{"compound": "OsHfAs", "space_group": "P-62m", "method": "r2SCAN", "imaginary part of the dielectric constant due to interband transitions at 3 eV": 18, "imaginary part of the dielectric constant due to interband transitions at 5 eV": 12}
{"compound": "AuBiO2", "space_group": "C2/c", "method": "r2SCAN", "average volume per atom [Å3/atom]": 21.5}
{"compound": "Pt(111) (Fm-3m)/Sb2TeSe2(0001) (R3m)", "method": "r2SCAN+rVV10", "shortest interatomic distance across the interface [Å]": 2.58}
{"compound": "TaB2(10-12) (P6/mmm)/ZnTe(100) (F-43m), lattice match 2", "method": "r2SCAN+rVV10", "shortest interatomic distance across the interface [Å]": 2.42, "potential step due to the interface dipole [eV]": 0.266}
{"compound": "Ga2SbSe4", "space_group": "P4/nnc", "system": "Cl on Se's site, in the growth that favours it most", "method": "r2SCAN+rVV10 with HSE06 band edges", "formation energy for EF in the middle of the band gap [eV]": 0.89}
{"compound": "Mg4ZnSe5", "space_group": "R3m", "method": "r2SCAN+rVV10", "1D u_rms(Mg) at 0 K [Å]": 0.060, "1D u_rms(Zn) at 0 K [Å]": 0.050, "1D u_rms(Se) at 0 K [Å]": 0.046}
{"compound": "Al3InN2As2", "space_group": "Cm", "method": "HSE06", "remark": "doubtful: it includes the strain energy of another functional's geometry", "formation energy [eV per atom]": -0.46}
{"compound": "Nb3MnO6", "space_group": "C2/m", "system": "(10-1) facet, terminated by 4 O over half a layer of Mn and Nb, from the bulk band edges", "method": "r2SCAN", "surface EA [eV]": 3.72}